Simulation summary

* tetragonal Au<sub>14</sub>CuMg (space group P4/mmm): DFT (r2SCAN) bulk modulus B 147 GPa
* tetragonal MgPd<sub>6</sub>Ta (space group P4/mmm): SevenNet-0 (machine-learned potential) bulk modulus B 144 GPa
* rhombohedral AsCd<sub>4</sub>P<sub>2</sub>Rb (space group R-3m): PBEsol+D3(BJ) bulk modulus B 49 GPa
* Y3Pd4Ga2 (space group C2/m): DFT (r2SCAN) bulk modulus B 99 GPa
* rhombohedral As<sub>3</sub>La<sub>8</sub>SeTe<sub>4</sub> (space group R-3m): r2SCAN+rVV10 bulk modulus B 66 GPa
* marcasite-type ruthenium diantimonide (space group Pnnm): DFT (r2SCAN) bulk modulus B 126 GPa
* cubic F<sub>6</sub>InY (space group Fm-3m): DFT (r2SCAN) bulk modulus B 86 GPa
* ScCr4Al8 (space group I4/mmm): DFT (r2SCAN) bulk modulus B 98 GPa
* Sn6Mn6Sm (space group P6/mmm, no. 191): DFT (r2SCAN) bulk modulus B 63 GPa
* cubic HfInLiPd (space group F-43m): DFT (r2SCAN) bulk modulus B 119 GPa
* tetragonal Ga<sub>2</sub>Ti<sub>3</sub>Zn (space group P4/mmm): DFT (r2SCAN) bulk modulus B 122 GPa
* rhombohedral Al<sub>3</sub>CoTa<sub>2</sub> (space group R-3m): BEEF-vdW bulk modulus B 175 GPa
* orthorhombic GeNZr<sub>3</sub> (space group Cmcm): DFT (r2SCAN) bulk modulus B 166 GPa
* Y3Ag2Au (space group P-3m1): DFT (r2SCAN) bulk modulus B 80 GPa
* NaRhCl6 (space group R-3): WC bulk modulus B 24 GPa
* monoclinic Au<sub>2</sub>In<sub>2</sub>Sc<sub>3</sub>Zn<sub>2</sub> (space group Cm), at the lattice parameters of Sc<sub>3</sub>Au<sub>2</sub>Al<sub>2</sub>Zn<sub>2</sub>: DFT (PBEsol) bulk modulus B 130 GPa